Simulation summary

Task: estimate the PET-OMAD-S (machine-learned potential) result for YCu4As2 (P42/mnm).
Answer: unit-cell volume (Z = 2) 209.4 Å³

Task: estimate the r2SCAN+rVV10 result for AgHfInTe3 (Cmcm, #63).
Answer: unit cell volume (Z = 4) 676.1 Å³

Task: estimate the r²SCAN result for Ge4Hf3Ni4Zr (Pm, #6).
Answer: unit cell volume (12 atoms) 182.3 Å³

Q: What does GGA-PBEsol give for H2K2Pd (I4/mmm, #139)?
A: The unit cell volume is 198.6 Å³, the number of formula units Z is 2 and the volume per atom is 19.86 Å³.

Task: estimate the r²SCAN result for fcc Hf.
Answer: cell volume (4 atoms) 90.28 Å³

Task: estimate the r²SCAN result for Fe8Ge (I4/mmm, #139).
Answer: unit cell volume 218.0 Å³ and number of atoms in the cell 18

Q: What does BEEF-vdW give for CuNa2NiO4 (P2/m, #10)?
A: The conventional cell volume is 85.40 Å³ and the number of atoms in the cell is 8.

Task: estimate the r2SCAN+D3(BJ)-ATM result for CuLuO2 (R-3m, #166).
Answer: conventional cell volume (hexagonal axes) 172.4 Å³ and number of formula units Z 3

Task: estimate the MACE-MPA-0 (machine-learned potential) result for In4GaP4As (Imm2).
Answer: cell volume 520.9 Å³ and number of atoms in the cell 20

Task: estimate the r2SCAN+D3(BJ) result for Cl4Lu3O4Yb (Pm, #6).
Answer: unit cell volume (Z = 1) 217.8 Å³ and volume per atom 18.15 Å³

Task: estimate the GGA-PBE result for GaNO4 (P3221, #154).
Answer: unit-cell volume 190.6 Å³ and number of formula units Z 3

Task: estimate the r²SCAN result for Gd2H6Os (Fm-3m, #225).
Answer: unit cell volume 380.2 Å³ and number of formula units Z 4